orthorhombic Al2 Ba1 Sn2 Sr2 (Immm, orthorhombic) was studied in PBEsol with spin–orbit coupling, where its relative increase in electrical resistivity with temperature at room temperature equals 0.35 % per K, its electrical resistivity at 77 K equals 12 uOhm cm, its lowest 8 nm nanowire resistivity among the three axes at room temperature equals 54 uOhm cm, its current-weighted average electron MFP ⟨ℓ⟩ at room temperature equals 7.5 nm, its Drude scattering time τ at room temperature equals 15 fs and its electron thermal conductivity ke at room temperature (WF law) equals 11 W m⁻¹ K⁻¹. Within r²SCAN with HSE06 band edges, a v(O) center in NASICON-type BaZr4(PO4)6 (site 18f at -0.02 0.18 0.8) is found to have an E(2+/0) - E_VBM of 2.71 eV, an E_CBM - E(2+/0) of 3.72 eV, an E(0/−) - E_VBM of 5.59 eV and an E_CBM - E(0/−) of 0.84 eV. Within DFT-r2SCAN, tetragonal Mo1 Ni14 Si1 (P4/mmm, tetragonal) (remark: the magnetic order is undecided) is found to have a net magnetic moment μ of 0.00 Bohr magnetons per atom. cubic Cd1 Co1 La4 (F-43m, cubic) was studied in DFT-r2SCAN (remark: metallic, and in good metals electrons carry most of the heat), where its B/G equals 3.22, its longitudinal wave velocity equals 3.04 km s⁻¹, its sound velocity vT (shear mode) equals 1.43 km s⁻¹, its average speed of sound equals 1.61 km s⁻¹, its Debye characteristic temperature equals 156 K and its minimum lattice thermal conductivity equals 0.35 W m⁻¹ K⁻¹. Sn-119 Mossbauer data on tetragonal Ga2 Sc5 Sn1 (I4/mcm, tetragonal) was studied in DFT-r2SCAN, where its Sn isomer shift δ (vs. CaSnO3 or SnO2) equals 1.69 mm/s, its Mössbauer quadrupole splitting of tin equals -0.16 mm/s, its Vzz at the Sn nucleus equals 1.93 ×10²¹ V/m² and its electric field gradient asymmetry η at the tin nucleus equals 0.00. hexagonal Pr2O3 was studied in LAK (remark: 4f levels left out), where its calculated VBM–CBM gap equals 4.23 eV. When Pr2O3 (P-3m1) is measured, the band gap is 3.8 eV (hexagonal). Within DFT-r2SCAN, tetragonal O6 Sr1 Ta2 (P4/mmm, tetragonal) is found to have a dν/dP of the highest-wavenumber mode of 7.2 cm-1/GPa, a Grueneisen coefficient of the highest-lying vibrational mode of 1.72, a minimum Grüneisen coefficient of vibrational modes with wavenumbers of at least 50 cm-1 of -2.29 and a K of 217 GPa. hexagonal Be2 Ru1(10-10) (P63/mmc, hexagonal) (11.2 Å film) was studied in HSE03, where its electronic DOS in a window of about ±0.2 eV centered on the Fermi energy equals 0.542 states/eV per atom. Within DFT-HSE06, a neutral Ag(La) center (17-fold site) in monoclinic Ag5 La3 Zn6 (C2/m, monoclinic) (28-atom cell) is found to have an electronic DOS in a window of about ±0.4 eV centered on the Fermi energy of 0.435 states/eV per atom. Within DFT-r2SCAN, monoclinic As1 Cr1 P1 (C2/m, monoclinic) is found to have a calculated density of 6.01 g/cm3. Within DFT-r2SCAN, tetragonal Au1 Pt2 Zr1 (I4/mmm, tetragonal) is found to have a per-atom electron population of the occupied Zr(4d) states of 3.0, a normalized first moment of the occupied Zr 4d projected density of states about EF of -3.44 eV, a per-atom electron population of the occupied Pt(5d) states of 9.0, a normalized first moment of the occupied Pt 5d projected density of states about EF of -3.51 eV, a per-atom electron population of the occupied Au(5d) states of 9.6 and a normalized first moment of the occupied Au 5d projected density of states about EF of -5.24 eV. Within r²SCAN+rVV10 and r²SCAN, rhombohedral Cd2 P2 Se6 (R-3, rhombohedral) is found to have a mean LO phonon frequency ωLO of 19 meV. Na2PmSmS4 (P2/m) was studied in DFT-r2SCAN, where its conduction-band density-of-states effective mass equals 1.2 m₀, its effective density of states for electrons at room temperature equals 3.2e+19 cm^-3, its energy separation to the next conduction band equals 0.01 eV, its effective mass of holes equals 1.4 m₀, its DOS effective mass m*_DOS (holes) equals 4.2 m₀ and its valence band effective density of states Nv at room temperature equals 2.2e+20 cm^-3. A sheet of SnZnS2 (Cm) (1 layer) was studied in r²SCAN+D3(BJ)-ATM+SOC, where its cleavage energy Ecl equals 0.34 J m-2. Within DFT-r2SCAN, rhombohedral Li1 Nb1 O2 (R3m, rhombohedral) is found to have a mean on-site interatomic force constant (IFC) for Li of 49 N/m, a mean on-site interatomic force constant (IFC) for Nb of 555 N/m and a mean on-site interatomic force constant (IFC) for O of 214 N/m. tetragonal Ge1 Hf2 O8 Ti1 (I-42m, tetragonal) was studied in DFT-r2SCAN, where its cell volume per atom equals 10.3 Å^3/atom. Within DFT-HSE06, diffusion of the P(Si)-v(Si) complex in 4H-SiC (2- charge state, unpaired electrons: 1) is found to have a migration energy barrier Em parallel to the (0 0 1) plane of 3.56 eV and an energy of the highest-lying transition state in which the impurity atom moves of 3.56 eV. ScB3O6 (P63/m) was studied in DFT-r2SCAN, where its bulk modulus B equals 30 GPa. Fe in dilute solid solution in orthorhombic Lu1 Pt2 Si1 (Pnma, orthorhombic) was studied in DFT-r2SCAN (remark: it replaces Si), where its solution energy at the solubility limit equals 0.75 eV, its solute misfit volume equals 2.0 Å³ per solute atom and its impurity moment μ_imp equals 3.2 μ_B. Within DFT-r2SCAN, tetragonal Au1 Cr2 Pd9 (P4/mmm, tetragonal) is found to have a closest Cr–Pd contact distance of 2.72 Å, a Pd–Pd nearest-neighbor distance of 2.73 Å and a closest Pd–Au contact distance of 2.77 Å. Within the study of a defect (r²SCAN, against HSE06's band edges), a Fe(Si) center in tetragonal Ca1 P2 Si1 (P41212, tetragonal) is found to have a defect formation energy for a midgap Fermi level, minimized over the allowed atomic chemical potentials of 2.36 eV. triclinic C15H12N4S (P-1, triclinic) was studied in r²SCAN+rVV10, where its electron mass 4° off the [10−1] direction equals 4.5 m₀ and its electron mass 4° off the [101] direction equals 7.2 m₀. Within r²SCAN+rVV10, orthorhombic Br5 Cs3 Cu2 (Pnma, orthorhombic) is found to have an rms displacement u_rms of Br along [100] at T = 298 K of 0.185 Å, a root mean square displacement (RMSD) of Br along the crystallographic b axis at 298 K of 0.184 Å and a u_rms,∥c(Br, 298 K) of 0.180 Å. monoclinic Ag2 Ga2 Mg5 (C2/m, monoclinic) was studied in DFT-r2SCAN, where its per-atom electron population of the occupied Ag(4d) states equals 9.9, its normalized first moment of the occupied Ag 4d projected density of states about EF equals -5.53 eV, its per-atom electron population of the occupied Ga(4s) states equals 1.4, its normalized first moment of the occupied Ga 4s projected density of states about EF equals -6.73 eV, its per-atom electron population of the occupied Ga(4p) states equals 3.1 and its normalized first moment of the occupied Ga 4p projected density of states about EF equals -3.15 eV.